[HSE06+D3] Mo2SeS3 (#156), neutral S vacancy, in the sulfur-rich limit: defect formation enthalpy ΔHf = 3.46 eV
[r²SCAN] MgIn3SiAs4P (C222), neutral Mg vacancy, Mg-rich: defect formation enthalpy ΔHf = 3.41 eV
[PET-MAD-S 1.6 (machine-learned potential)] In3Ga2P2Sb3 (C2), neutral P vacancy, 30-atom cell, from the pure elements: defect formation enthalpy ΔHf = 2.50 eV
[SevenNet-l3i5 (machine-learned potential)] cerium monoxide (CeO) (#225), neutral Ce vacancy, supercell of 32 atoms, under cerium-rich conditions: defect formation enthalpy ΔHf = 1.88 eV
[r²SCAN] MnCo2Ni8 (#12), neutral Ni vacancy, in the nickel-rich limit: defect formation enthalpy ΔHf = 1.61 eV
[vdW-DF3-opt2] TiTaWRu (#99), neutral W vacancy, 32-atom supercell, referenced to the pure elements (remark: doubtful: it includes the strain energy of another functional's geometry): defect formation enthalpy ΔHf = 2.68 eV
[r2SCAN+rVV10] AgIn3P2Se2 (#115), neutral Se vacancy, in the selenium-rich limit: defect formation enthalpy ΔHf = 2.16 eV
[PET-OMat-S (machine-learned potential)] VZn2Ga (#123), neutral antisite vanadium on the Zn sublattice, 32-atom supercell, referenced to the pure elements: defect formation enthalpy ΔHf = 0.62 eV
[r²SCAN] CaY4AgAlBi (#127), neutral Bi vacancy, in the bismuth-rich limit: defect formation enthalpy ΔHf = 3.85 eV
[GGA-PBEsol] AgIn4SbSe8 (#160), neutral Se vacancy (next to 1 Ag and 3 In), 28-atom supercell, referenced to the pure elements: defect formation enthalpy ΔHf = 2.18 eV
[HSE] In5As4Sb (#8), neutral In vacancy (next to 4 As), 30-atom supercell, referenced to the pure elements (remark: doubtful: it includes the strain energy of another functional's geometry): defect formation enthalpy ΔHf = 4.37 eV
[r²SCAN] wurtzite-stannite Li2CdGeS4, neutral antisite Li on the Ge sublattice, 32-atom supercell, referenced to the pure elements: defect formation enthalpy ΔHf = 3.32 eV